Computed values

Sc3VN4 (Cmmm) was studied in HSE06 hybrid DFT, where its unit-cell volume equals 172.0 Å³ and its number of formula units Z equals 2.